At the r²SCAN level, trigonal GaKAsH [P3m1] shows a unit-cell volume of 84.80 Å³, a number of atoms in the cell of 4 and a volume per atom of 21.20 Å³.

At the HSE level, tetragonal lithium iron iodide LiFeI<sub>4</sub> [I-4] (remark: not the ground state) shows a unit-cell volume (12 atoms) of 518.5 Å³.

At the r²SCAN level, orthorhombic tungsten silicide WSi<sub>2</sub> [Pnma] shows a unit-cell volume of 169.4 Å³ and a number of atoms in the cell of 12.

At the r²SCAN level, orthorhombic CuGe<sub>3</sub>As<sub>4</sub> [Pmn2<sub>1</sub>] shows a unit-cell volume of 358.9 Å³, a number of atoms in the cell of 16 and a volume per atom of 22.43 Å³.

According to GGA-PBEsol, tetragonal HfGeS [P4/nmm] has a unit-cell volume (Z = 2) of 101.1 Å³.

According to revTPSS, trigonal intermetallic CoAuCu<sub>2</sub>Sn<sub>4</sub> [P3m1] has a unit-cell volume of 147.8 Å³ and a number of formula units Z of 1.

At the GGA-PBE level, tetragonal manganese gallium selenide MnGa<sub>2</sub>Se<sub>4</sub> [I-42m] shows a unit-cell volume (Z = 2) of 357.2 Å³.

According to HSE, BiInTe [P-3m1] has a unit-cell volume (Z = 2) of 227.0 Å³.

At the DFT-LDA level, β-Sn shows a unit-cell volume (4 atoms) of 106.3 Å³.

According to r²SCAN, tetragonal iron gallium silicide Fe<sub>14</sub>GaSi [P4/mmm] has a unit-cell volume (Z = 1) of 191.5 Å³ and a volume per atom of 11.97 Å³.

According to GGA-PBEsol, rhombohedral tantalum zinc carbide Ta<sub>2</sub>Zn<sub>2</sub>C [R-3m] has a unit-cell volume (hexagonal axes) of 214.6 Å³ and a number of formula units Z of 3.

At the PET-OMat-S+D3(BJ) (machine-learned potential) level, triclinic ReSSe [P-1] shows a unit-cell volume of 230.0 Å³ and a number of atoms in the cell of 12.

At the PET-MAD-S 1.6 (machine-learned potential) level, trigonal niobium carbide Nb<sub>3</sub>C<sub>2</sub> [P-3m1] shows a unit-cell volume of 65.57 Å³ and a number of atoms in the cell of 5.

At the MACE-MPA-0+D3(BJ) (machine-learned potential) level, layered LiCoO2 [R-3m] shows a unit-cell volume (hexagonal axes) of 99.19 Å³ and a number of atoms in the cell of 12.

At the r²SCAN level, LaMgBeH7 [Cm] shows a unit-cell volume (20 atoms) of 201.4 Å³.

At the WC level, tetragonal intermetallic TiMoRu<sub>2</sub> [P4/mmm] shows a unit-cell volume (4 atoms) of 57.44 Å³.

According to r²SCAN, orthorhombic magnesium indium oxide MgInO<sub>2</sub> [Immm] has a unit-cell volume of 209.8 Å³, a number of atoms in the cell of 16 and a volume per atom of 13.11 Å³.

According to PET-OMAD-S (machine-learned potential), CaMgSc4In6 [C2/m] has a unit-cell volume of 542.8 Å³, a number of formula units Z of 2 and a volume per atom of 22.62 Å³.

According to r2SCAN+rVV10, orthorhombic Zn<sub>3</sub>Ag<sub>2</sub>SiAs<sub>4</sub> [Pmma] has a unit-cell volume (80 atoms) of 1614 Å³.

According to r²SCAN, RuBeSi [Fdd2] has a unit-cell volume of 267.1 Å³ and a number of formula units Z of 8.

At the r²SCAN level, cubic lanthanum gallium germanide La<sub>2</sub>GaGe [Fm-3m] shows a unit-cell volume of 426.6 Å³, a number of formula units Z of 4 and a volume per atom of 26.66 Å³.

According to revPBE, TiO<sub>2</sub>(B) [C2/m] has a unit-cell volume (24 atoms) of 297.8 Å³.

According to r²SCAN, NbV3Ni4 [I4mm] has a unit-cell volume (16 atoms) of 199.5 Å³.

At the r2SCANh level, Ga2TeS2 [I41md] shows a unit-cell volume (Z = 4) of 519.6 Å³.